{"formula": "SnNbZr", "sg": "I4/mmm", "case": "(001) surface, 15.4 Å thick film", "xc": "r2SCAN meta-GGA", "DOS near EF (about ±0.2 eV) [states/eV per atom]": 0.607}
{"formula": "Bi(SeO3)Cl", "sg": "P212121", "xc": "r2SCAN meta-GGA", "NLO coefficient d_powder [pm/V]": 1.57, "maximum SHG coefficient d for parallel pump and harmonic polarizations [pm/V]": 2.15, "Miller's delta [pm/V]": 0.054}
{"formula": "BiScO₃/YSc₀.₇₅In₀.₂₅O₃ heterojunction, pseudomorphic on BiScO₃(001)", "xc": "a dielectric-dependent hybrid + SOC", "valence band lineup (BiScO₃ measured from YSc₀.₇₅In₀.₂₅O₃) [eV]": 0.840, "theoretical band gap of BiScO₃ [eV]": 3.488, "theoretical band gap of YSc₀.₇₅In₀.₂₅O₃ [eV]": 6.437}
{"formula": "Zn₅NbHf₆", "sg": "Immm", "xc": "r2SCAN meta-GGA", "theoretical VBM–CBM gap [eV]": 0.00}
{"formula": "ordered HgSe₀.₅Te₀.₅", "sg": "P3m1", "case": "ε = +2.25% along [11̄00], all other strain components zero", "xc": "r2SCAN meta-GGA", "lowest zone-centre optic mode frequency (negative when imaginary) [cm-1]": 17.02}
{"formula": "wurtzite InP", "sg": "P63mc", "case": "N on P's site, in the growth that favours it most", "xc": "r2SCAN+rVV10 with HSE06 band edges", "defect formation energy ΔHD,q (q = 0, EF = EV) [eV]": 1.49, "defect formation energy ΔHD,q (q = -1, EF = EV) [eV]": 3.30, "defect formation energy ΔHD,q (q = -2, EF = EV) [eV]": 5.43}
{"formula": "GaZnTiZr", "sg": "I4̄m2", "case": "(100) surface, 6.2 Å thick film", "xc": "PET-MAD-S 1.6 (machine-learned potential)", "γ_surf [J/m²]": 1.78}
{"formula": "InTa₄C₂P", "sg": "P6̄m2", "xc": "r2SCAN meta-GGA", "formation energy [eV/atom]": -0.68}
{"formula": "Cr2MnZn", "sg": "P4mm", "xc": "r2SCAN meta-GGA", "reflectivity at 450 nm [%]": 50, "reflectivity at 550 nm [%]": 48, "reflectivity at 633 nm [%]": 45, "reflectivity at 650 nm [%]": 45}
{"formula": "TiCoIrGa", "sg": "F-43m", "xc": "r2SCAN meta-GGA", "volume [Å^3/atom]": 13.5}
{"formula": "Mn₂Sm₂RaO₇", "sg": "I4/mmm", "xc": "HSE06 hybrid DFT", "remark": "4f levels left out", "theoretical spin-resolved band gap (one channel) [eV]": 4.20}
{"formula": "InCuGeSe₄", "sg": "I4̄", "case": "(001) surface, Ge-terminated, with 2 Se beneath, from the bulk band edges", "xc": "HSE06 hybrid DFT", "surface IP [eV]": 5.70}